Simulation summary

Formula; Space group; Functional; Result
orthorhombic Sr2LaO3; Immm, no. 71; r2SCAN; "unit cell volume (12 atoms) 204.6 Å³; volume per atom 17.05 Å³"
cubic VFe2Ga; Fm-3m, no. 225; LDA; "unit cell volume 174.4 Å³; number of atoms in the cell 16; volume per atom 10.90 Å³"
SiN; Pnnm; r2SCAN+D3(BJ); unit cell volume (8 atoms) 98.83 Å³
Ca2Fe10O17; P321; r2SCAN+U; "unit cell volume 322.5 Å³; number of atoms in the cell 29"
In3Ga3Al2P8; R3m; PBEsol; "unit cell volume (hexagonal axes) 1062 Å³; number of atoms in the cell 48"
alpha-germanium monosulfide; -; rev-vdW-DF2; "unit cell volume (Z = 4) 170.8 Å³; volume per atom 21.35 Å³"
cubic KGaSn7; P-43m, no. 215; r2SCAN+rVV10; "unit cell volume 293.2 Å³; number of formula units Z 1"
Sr3CaLi2; P4/mmm; SevenNet-0 (machine-learned potential); unit cell volume (6 atoms) 249.8 Å³
C11b U2Mo; -; HSE03; "unit cell volume 110.4 Å³; number of atoms in the cell 6"
ZrAu2Al; Fm-3m; PET-OMAD-S (machine-learned potential); "unit cell volume (16 atoms) 282.9 Å³; volume per atom 17.68 Å³"
cubic Mg4Rh7As6; Im-3m, no. 229; PBE; "unit cell volume 540.6 Å³; number of formula units Z 2"
Na4Au2I5Cl; C2/m; HSE06; "unit cell volume 750.6 Å³; number of formula units Z 2"